First-principles data

| formula | space group | case | functional | mean radial displacement of the defect's first coordination shell (positive outward) [Å] | displacement d_max of the most displaced host atom [Å] |
|---|---|---|---|---|---|
| Ge8SSe2Te5 | #6 | Te_Se^0 defect (3-fold site), 32 atoms per supercell | HSE06 | 0.099 | 0.105 |